Crystal, Symmetry, Functional, Remark, Result
intermetallic Ba2Sr3Ag2, "C2/m, #12", DFT-r2SCAN, -, magnetic moment per formula unit 0.48 μB
Ge2MnReO6, Fm-3m, DFT-r2SCAN, doubtful; another spin order may be lower, net moment per formula unit 1.73 μB
Hf2TiSiO8, I-4m2, r2SCAN+rVV10, -, magnetic moment 0.00 μB per formula unit
potassium mercury selenide (K6HgSe4), "P63mc, #186", r2SCAN+rVV10, -, total spin moment 0.00 μB/formula unit
lead aluminum oxide (Pb2Al3O6), "C2/c, #15", DFT-r2SCAN, -, net magnetic moment 0.00 μB per formula unit
barium strontium chromium oxide (BaSrCrO4), "P21/m, #11", DFT-HSE06, other calculations of this phase find no net moment, magnetic moment per formula unit 2.00 μB
intermetallic CrMnRh4Al2, "P4/mmm, #123", DFT-r2SCAN, other calculations of this phase find no net moment, M_tot per f.u. 7.21 Bohr magnetons
L12-ordered CuAu3, -, DFT-PBE, -, net magnetic moment 0.00 μB/formula unit
intermetallic LuPtPb, "F-43m, #216", DFT-r2SCAN, -, net moment 0.00 μB/formula unit
RhPt2Ag, P4/mmm, DFT-r2SCAN, -, net moment 1.77 μB/formula unit
YSiH, "Pnma, #62", DFT-r2SCAN, -, magnetic moment 0.00 μB per formula unit
intermetallic LaFeIn, "C2/m, #12", DFT-r2SCAN, -, net moment per formula unit 0.00 μB